1. SrZrGe2O7 (space group C2): r2SCAN meta-GGA single-crystal elastic constant C46 19.8 GPa
2. K$_{2}$IrF$_{6}$ (potassium hexafluoroiridate(IV)) (space group P$\bar{3}$m1): r²SCAN shifted to the HSE06 gap calculated onset energy in excess of the band gap E$_{g}$ 0.07 eV, direct optical absorption onset E$_{onset}$ at 10 μm⁻¹ 5.54 eV, direct optical absorption coefficient α at λ = 589 nm 0.00 per μm, ideal PCE at 0.5 μm absorber thickness (direct transitions only) 6.7 %